Calculated properties

crystal & space group & theory & N(EF) [per eV per atom] \\
\hline
Al2AgPr & R-3m & r2SCAN & 0.55 \\
Mo3W2Ta & P4/mmm & r2SCAN & 0.44 \\